I4/mmm MoSi2(001) on Pnma CaSnO3(001) was studied in r²SCAN+rVV10 with HSE06 band edges (remark: this method failed a lab check: a barrier's change between two metals on one substrate), where its Ec − EF at the interface equals 0.441 eV and its EF − Ev at the interface equals 3.77 eV.